Calculated properties

* nickel trialuminide (Pmmm, #47): rev-vdW-DF2 unit cell volume (Z = 1) 56.32 Å³
* AuSn2Bi3 (Cc): HSE06 hybrid DFT unit cell volume (24 atoms) 889.1 Å³
* SnCSb (P-3m1): r2SCAN+rVV10 unit cell volume (Z = 6) 424.1 Å³
* Ta3VNi8Ga4 (Pm-3m, #221): r2SCAN meta-GGA unit cell volume (16 atoms) 203.2 Å³, volume per atom 12.70 Å³
* Hf3Pd2Al3 (P-62m): HSE06 hybrid DFT conventional cell volume (8 atoms) 146.6 Å³, volume per atom 18.33 Å³
* Ba5Pt2Ge (I4/mcm): r2SCAN meta-GGA unit cell volume 1121 Å³, number of formula units Z 4, volume per atom 35.04 Å³
* MgZn3O4 (Cmcm, #63): r2SCAN meta-GGA volume of the conventional unit cell 394.9 Å³, number of atoms in the cell 32, volume per atom 12.34 Å³
* HfTiRh2 (P4/mmm, #123): r2SCAN meta-GGA unit cell volume 63.52 Å³, number of formula units Z 1
* Li2HgPd2O4 (C2/m): r2SCAN meta-GGA cell volume V 229.5 Å³, number of atoms in the cell 18
* ZrNb3Ta2Au4 (Amm2, #38): HSE12 unit cell volume 358.9 Å³, number of formula units Z 2, volume per atom 17.94 Å³
* cubic cesium calcium chloride: r2SCAN meta-GGA conventional cell volume (Z = 1) 158.1 Å³
* Rb2Li3In3O7 (P31m): r2SCAN meta-GGA volume of the conventional unit cell (Z = 1) 199.8 Å³